Cs2MoAs2O9 (P-1) | r²SCAN | volume of the unit cell (28 atoms) 509.6 Å³
W2SnS6 (P3m1) | r²SCAN+D3(BJ) | volume of the unit cell (9 atoms) 174.3 Å³
CoFe2Br8 (C2/m) | r²SCAN+U+rVV10 | volume of the unit cell (Z = 2) 651.0 Å³
BaSrTiZrO6 (Pmmm) | rigid-ion Morse (force field) | volume of the unit cell 134.9 Å³ | number of formula units Z 1 | volume per atom 13.49 Å³
SnSi3CGe3 (Cm) | r²SCAN+rVV10 | volume of the unit cell 314.0 Å³ | number of atoms in the cell 16
Ca4SbBiO (I4mm) | MACE-MPA-0 (machine-learned potential) | volume of the unit cell 376.3 Å³ | number of atoms in the cell 14
Sc4SiON2 (P6_3/mmc) | r²SCAN | volume of the unit cell (16 atoms) 208.6 Å³
In4P3As (P-4m2) | PBEsol | volume of the unit cell (8 atoms) 208.6 Å³
Ca4NiSe6 (R-3c) | PBEsol | volume of the unit cell (hexagonal axes, Z = 6) 1528 Å³
In2PSb (P-3m1) | r²SCAN+D3(BJ) | volume of the unit cell 287.1 Å³ | number of formula units Z 3
InGa2BSb4 (P-4m2) | MACE-MPA-0 (machine-learned potential) | volume of the unit cell 223.2 Å³ | number of formula units Z 1 | volume per atom 27.90 Å³
YPd2Ga2 (I4/mmm) | r²SCAN | volume of the unit cell (10 atoms) 181.9 Å³
ZnCN2 (I-42d) | r²SCAN | volume of the unit cell 417.6 Å³ | number of formula units Z 8 | volume per atom 13.05 Å³
HfCoNiSi3 (R3m) | LDA | volume of the unit cell (hexagonal axes) 252.5 Å³ | number of atoms in the cell 18
Ti2SnO6 (P-31m) | PBEsol | volume of the unit cell (9 atoms) 96.57 Å³
V11Fe (Immm) | PET-OMat-S (machine-learned potential) | volume of the unit cell 314.0 Å³ | number of atoms in the cell 24
B3 aluminum arsenide | HSEsol | volume of the unit cell (8 atoms) 180.6 Å³
germanium monoselenide (P6_3/mmc) | vdW-DF-cx | volume of the unit cell 93.41 Å³ | number of formula units Z 2 | volume per atom 23.35 Å³
MgIn3N4 (P-43m) | r²SCAN | volume of the unit cell (Z = 1) 120.0 Å³
KO4Cl (F-43m) | PET-OMat-S (machine-learned potential) | volume of the unit cell (24 atoms) 446.7 Å³
La8Ge3I8 (P-3m1) | r²SCAN | volume of the unit cell (Z = 1) 767.8 Å³ | volume per atom 40.41 Å³
In2Te (Cmcm) | r²SCAN+SOC | volume of the unit cell (Z = 4) 368.2 Å³
stannite-type Cu2CdSiTe4 | HSE06 | volume of the unit cell 451.7 Å³ | number of atoms in the cell 16
CsBiCl14 (P1) | r²SCAN+rVV10 | volume of the unit cell (16 atoms) 535.2 Å³ | volume per atom 33.45 Å³
Nb2Mo3 (C2/m) | SevenNet-0 (machine-learned potential) | volume of the unit cell 168.3 Å³ | number of atoms in the cell 10 | volume per atom 16.83 Å³
Hf7NbC4 (R3m) | PBE | volume of the unit cell (hexagonal axes) 588.2 Å³ | number of formula units Z 3
ZrFeCoP2 (I-4m2) | r²SCAN | volume of the unit cell 128.0 Å³ | number of formula units Z 2
CaZrSn2O7 (C2) | MACE-MPA-0 (machine-learned potential) | volume of the unit cell (22 atoms) 347.4 Å³
CdZn7Se8 (F-43m) | r²SCAN | volume of the unit cell 1502 Å³ | number of atoms in the cell 64 | volume per atom 23.47 Å³
barium hexafluoronickelate(IV) (R-3m) | r²SCAN | volume of the unit cell (hexagonal axes, Z = 3) 323.3 Å³
Cs2CaGeI6 (Amm2) | r²SCAN+rVV10 | volume of the unit cell (20 atoms) 880.4 Å³
Sc4In2O9 (P-3c1) | r²SCAN | volume of the unit cell (Z = 2) 361.2 Å³